With DFT-HSE06, we obtain for TaNbW2S8 (space group Pmm2, orthorhombic) a cell volume V (12 atoms) of 247.2 Å³. With HSE06+D3, we obtain for Ga2SbP (space group I-42d, tetragonal) a cell volume V of 372.3 Å³ and a number of formula units Z of 4. Calculations on Pd7S8 (space group P-4, tetragonal) with DFT-r2SCAN yield a cell volume V of 276.9 Å³ and a number of formula units Z of 1. With DFT-r2SCAN, we obtain for NiSi2P3 (space group Imm2, orthorhombic) a cell volume V (Z = 2) of 205.7 Å³ and a volume per atom of 17.14 Å³. Calculations on LiN3 (space group I4/mcm) with optPBE-vdW yield a cell volume V (Z = 4) of 172.6 Å³. Calculations on Nb (space group Fd-3m, cubic) with PET-OMAD-S (machine-learned potential) yield a cell volume V of 437.9 Å³ and a number of atoms in the cell of 24. With EAM (force field), we obtain for CoNi3Cu2 (space group P-3m1) a cell volume V (Z = 2) of 134.6 Å³. Calculations on Sn3Mg3S5Te (space group P3m1) with DFT-r2SCAN yield a cell volume V of 345.4 Å³ and a number of formula units Z of 1. Calculations on Ru2IrNi (space group P3m1, trigonal) with DFT-PBE yield a cell volume V of 53.55 Å³ and a number of atoms in the cell of 4. With SevenNet-0+D3(BJ) (machine-learned potential), we obtain for Sb6Se2Te7 (space group Cm, monoclinic) a cell volume V of 908.1 Å³ and a number of atoms in the cell of 30. Calculations on Y3CBi (space group P4/mbm, tetragonal) with DFT-r2SCAN yield a cell volume V of 237.4 Å³ and a number of atoms in the cell of 10. With DFT-r2SCAN, we obtain for LaScSe2 (space group R-3m) a cell volume V (hexagonal axes) of 289.7 Å³ and a number of formula units Z of 3.